Calculations on Sr2Ag2Al in Immm, orthorhombic with DFT-r2SCAN yield a unit cell volume (10 atoms) of 272.1 Å³.

Calculations on In2ZnSiO4 in C2/m, monoclinic with MACE-MPA-0 (machine-learned potential) yield a unit cell volume of 205.6 Å³ and a number of atoms in the cell of 16.

With DFT-PBEsol, we obtain for Mg3BeGe4P8 in C2, monoclinic a unit cell volume (32 atoms) of 664.7 Å³.

With DFT-PBEsol, we obtain for Na4CaBi2 in R-3m, rhombohedral a unit cell volume (hexagonal axes, Z = 3) of 621.3 Å³ and a volume per atom of 29.59 Å³.

With DFT-r2SCAN, we obtain for TlTaF6 in R-3m a unit cell volume (hexagonal axes, 24 atoms) of 406.3 Å³.

With DFT-r2SCAN, we obtain for V4Pd5 in I4/mmm a unit cell volume of 253.4 Å³ and a number of formula units Z of 2.

With r²SCAN+D3(BJ)-ATM, we obtain for Y3Sc3Al2N8 in R3m, rhombohedral a unit cell volume (hexagonal axes) of 562.4 Å³ and a number of formula units Z of 3.

With DFT-PBEsol, we obtain for fcc Cu a unit cell volume of 45.36 Å³ and a number of atoms in the cell of 4.

With DFT (LDA), we obtain for hcp In a unit cell volume (2 atoms) of 50.07 Å³ and a volume per atom of 25.04 Å³.

With DFT-PBE, we obtain for Ta2MoN3 in R32, rhombohedral a unit cell volume (hexagonal axes) of 193.1 Å³, a number of atoms in the cell of 18 and a volume per atom of 10.73 Å³.

Calculations on MgZn2P2 in C2/m, monoclinic with DFT-PBEsol yield a unit cell volume of 169.8 Å³ and a number of atoms in the cell of 10.

With r²SCAN+rVV10, we obtain for Cr3MnSe8 in R-3m, rhombohedral a unit cell volume (hexagonal axes, 36 atoms) of 755.9 Å³.